First-principles data

Q: What does Boltzmann equation in the hybrid HSE06, with Ga's mass set to 114.8 give for stannite-type CuZn2GaS4 (temperature: 300, mass of: Ga, mass: 114.8)?
A: The share of the lattice thermal conductivity that is tunnelling between modes at 300 K by the Boltzmann equation in HSE06, with one element's mass changed is 1.34 %, the share of the heat-carrying phonons' scattering that is by four-phonon collisions at 300 K by the Boltzmann equation in HSE06, with one element's mass changed is 14.4 %, the free path beyond which half of the heat is carried at 300 K by the Boltzmann equation in HSE06, with one element's mass changed is 315.5 nm, the lattice thermal conductivity along a at 300 K by the Boltzmann equation in HSE06, with one element's mass changed is 15.49 W/(m K), the lattice thermal conductivity along b at 300 K by the Boltzmann equation in HSE06, with one element's mass changed is 15.49 W/(m K) and the lattice thermal conductivity along c at 300 K by the Boltzmann equation in HSE06, with one element's mass changed is 16.07 W/(m K).